First-principles data

BaFe2Se4 in No. 87 / DFT (PBEsol) (remark: not the ground state; doubtful) / unit-cell volume: 309.0 Å³ / number of atoms in the cell: 14
C3Lu2N6 in No. 191 / DFT (PBE) / unit-cell volume (Z = 1): 188.5 Å³ / volume per atom: 17.14 Å³
Ba3CaO6Sr2 in No. 12 / DFT (r2SCAN) / unit-cell volume: 445.2 Å³ / number of atoms in the cell: 24
HgAl2S4 in Pc / r²SCAN+rVV10 / unit-cell volume (14 atoms): 311.8 Å³ / volume per atom: 22.27 Å³